- TaW3S5Te3 in P3m1, No. 156: r2SCAN+D3(BJ) density of electronic states g(E) within roughly 0.4 eV on either side of the Fermi level 0.211 states/eV per atom
- Ca2Au3Zn6 in P31m, neutral Zn-on-Au antisite, 33-atom cell: r²SCAN density of electronic states g(E) within roughly 0.4 eV on either side of the Fermi level 0.389 states/eV per atom